First-principles data

PBEsol+DMFT predicts that RhSn2 (space group Fm-3m, #225) has an electronic heat capacity coefficient γ of 2.724 mJ/(mol K²).
r2SCAN+rVV10 predicts that a-Ge7As7Sb23Te63 (at.%) (remark: a learned potential made the glass) has a vibrational entropy at 300 K of 5.94 k_B per atom and a zero-point energy of 18.0 meV/atom.
PBEsol+DMFT predicts that Ru2Co2Al7 (space group C2/m) has an electronic heat capacity coefficient γ of 19.45 mJ/(mol K²).
r2SCAN predicts that Ag2GeS2Se2Sr (space group C2, #5) has an isochoric heat capacity (50 K) of 88.8 J/(mol K), an isochoric heat capacity (100 K) of 140.0 J/(mol K), an isochoric heat capacity (200 K) of 177.6 J/(mol K), an isochoric heat capacity (298 K) of 188.8 J/(mol K), an isochoric heat capacity (600 K) of 196.8 J/(mol K) and an isochoric heat capacity (1000 K) of 198.4 J/(mol K).
PBEsol+DMFT gives N3Nb2V4 (space group C2, #5) an electronic heat capacity coefficient γ of 14.571 mJ/(mol K²).
r2SCAN predicts that CuMg11Y (space group C2/m, #12) has an energy above hull of 22 meV/atom, a cohesive energy of 2.10 eV/atom, a states at Fermi level of 0.36 per eV per atom, an unenhanced Sommerfeld coefficient of 11.0 mJ/(mol K²) and a density of 2.42 g/cm³.
r2SCAN gives Au4Ba7O (space group C2/m, #12) an energy above hull of 90 meV/atom, a cohesive energy of 3.48 eV/atom, a states at Fermi level of 0.73 per eV per atom, an unenhanced Sommerfeld coefficient of 20.5 mJ/(mol K²), a density of 6.68 g/cm³ and a formation energy with spin-orbit coupling of -0.921 eV/atom.
r2SCAN predicts that Al4Au3IrY2 (space group P-4m2, #115) has an energy above hull of 69 meV/atom, a cohesive energy of 4.81 eV/atom, a states at Fermi level of 0.48 per eV per atom, an unenhanced Sommerfeld coefficient of 11.3 mJ/(mol K²), a density of 9.39 g/cm³ and a formation energy with spin-orbit coupling of -0.843 eV/atom.
r2SCAN gives Ga4IrPd2Sr (space group R-3m, #166) an energy above hull of 100 meV/atom, a cohesive energy of 4.14 eV/atom, a states at Fermi level of 0.46 per eV per atom, an unenhanced Sommerfeld coefficient of 8.64 mJ/(mol K²), a density of 8.67 g/cm³ and a formation energy with spin-orbit coupling of -0.571 eV/atom.
PBEsol+DMFT predicts that an ultrathin sheet of Se2Ti (space group R-3m, #166) (1L) has an electronic heat capacity coefficient γ of 2.580 mJ/(mol K²).
r2SCAN gives α-NaS2Sb an isochoric heat capacity (50 K) of 32.4 J/(mol K), an isochoric heat capacity (100 K) of 64.4 J/(mol K), an isochoric heat capacity (200 K) of 87.2 J/(mol K), an isochoric heat capacity (298 K) of 93.6 J/(mol K), an isochoric heat capacity (600 K) of 98.0 J/(mol K) and an isochoric heat capacity (1000 K) of 99.2 J/(mol K).
r2SCAN gives UZrN2 (space group R-3m) an energy above hull of 0.0 meV/atom, a cohesive energy of 6.97 eV/atom, a states at Fermi level of 0.37 per eV per atom, an unenhanced Sommerfeld coefficient of 3.52 mJ/(mol K²), a density of 11.11 g/cm³ and a formation energy with spin-orbit coupling of -1.797 eV/atom.
r2SCAN gives NiCu3 (space group I4/mmm) an energy above hull of 24 meV/atom, a cohesive energy of 4.06 eV/atom, a states at Fermi level of 0.34 per eV per atom, an unenhanced Sommerfeld coefficient of 3.24 mJ/(mol K²) and a density of 9.31 g/cm³.
r2SCAN gives RhSe2Y3 (space group Immm, #71) an energy above hull of 59 meV/atom, a cohesive energy of 5.41 eV/atom, a states at Fermi level of 0.50 per eV per atom, an unenhanced Sommerfeld coefficient of 7.14 mJ/(mol K²) and a density of 6.03 g/cm³.
r2SCAN, harmonic, at constant volume predicts that La3Ni2Si3 (space group Cmcm) has a harmonic heat capacity at 298 K by r2SCAN of 187.2 J/(mol K).
r2SCAN predicts that GeMgMn (space group P4/nmm, #129) has an energy above hull of 0.0 meV/atom, a cohesive energy of 3.24 eV/atom, a states at Fermi level of 0.29 per eV per atom, an unenhanced Sommerfeld coefficient of 2.01 mJ/(mol K²) and a density of 4.79 g/cm³.